First-principles data

r2SCAN+rVV10 run on ZnIn2I4 (P21) finished: density = 4.99 g/cm3, formation energy with respect to competing phases = 18 meV per atom, atomisation energy per atom = 2.40 eV per atom
DFT (r2SCAN) run on Mn2NiGe2 (P-6m2) finished: density = 7.06 g/cm3, atomisation energy per atom = 4.01 eV per atom, DOS at the Fermi level = 0.155 per eV per atom
DFT (PBE) run on Sm4O4BrCl3 (P4mm) finished: density = 6.25 g/cm3, formation energy with respect to competing phases = 13 meV per atom
DFT (r2SCAN) run on Na2BaP2 (I4/mmm) finished: density = 3.29 g/cm3, formation energy with respect to competing phases = 18 meV per atom, atomisation energy per atom = 2.97 eV per atom